Computed values

## TiTaTe4 (C2/m)
r2SCAN+rVV10 results
remark: metallic, and in good metals electrons carry most of the heat
K/G: 1.42
longitudinal wave velocity: 2.91 km/s
shear sound velocity: 1.75 km/s
mean acoustic wave velocity: 1.94 km/s
T_D: 192 K
minimum lattice contribution to the thermal conductivity: 0.39 W/(m K)

## CoMoTi2 (#123)
r2SCAN results
unscreened plasma frequency: 5.41 eV
root-mean-square Fermi velocity: 4.89 ×10⁵ m/s
ρ_0λ product: 8.91 ×10⁻¹⁶ Ω m²
smallest principal plasma frequency: 4.82 eV
largest principal plasma frequency: 6.43 eV
ρ × λ (best axis): 6.70 ×10⁻¹⁶ Ω m²

## CoIn2Sn (#194)
r2SCAN results
remark: doubtful
mean atomic volume: 20.7 A^3/atom

## BeS2Zn (#115)
PET-MAD-S 1.6 (machine-learned potential) results
Debye temperature (elastic): 485.0 K

## C2H7N7O (#14)
r2SCAN+rVV10 results
nitrogen 2p occupation number per atom: 3.7
occupied N 2p band center relative to the valence band maximum: -4.94 eV

## La2MgO6Sn (#148), (11-20) slab, 8.5 Å film
HSE06 results
calculated E_g: 4.30 eV

## Ag2NbO6P (#12)
r2SCAN shifted to the HSE06 gap results
photon energy at which the direct absorption coefficient reaches 1 μm⁻¹: 4.35 eV
calculated absorption edge offset above E_g: 0.29 eV
photon energy at which the direct absorption coefficient reaches 10 μm⁻¹: 4.90 eV
direct absorption coefficient at 589 nm: 0.00 per μm
ideal solar cell efficiency for a 0.5 μm thick absorber with direct absorption only: 0.0 %

## CrO3V (#161)
r2SCAN+U results
elastic shear modulus: 106 GPa
Young modulus: 275 GPa
Poisson coefficient: 0.30
volumetric mass density: 5.05 g/cc
inverse volume compressibility: 229 GPa
universal elastic anisotropy index: 0.05

## C10H10Br2Cu2N2 (P-1)
r2SCAN+rVV10 results
calculated E_g^dir: 0.99 eV

## Mg2Pb2P3As (C2)
r2SCAN results
heat of formation: -0.23 eV/atom

## CsLiSe2Zn (#119)
rSCAN results
mean atomic volume: 26.0 A^3/atom

## GaKOS (#26)
r2SCAN results
potassium 3p occupation number per atom: 6.0
occupied K 3p band center relative to the valence band maximum: -12.37 eV
gallium 4s occupation number per atom: 0.7
occupied Ga 4s band center relative to the valence band maximum: -6.16 eV
gallium 4p occupation number per atom: 1.1
occupied Ga 4p band center relative to the valence band maximum: -3.86 eV